h-YMO in P6<sub>3</sub>cm, no. 185 was studied in DFT (LDA), where its formation energy from the elements equals -2.90 eV per atom.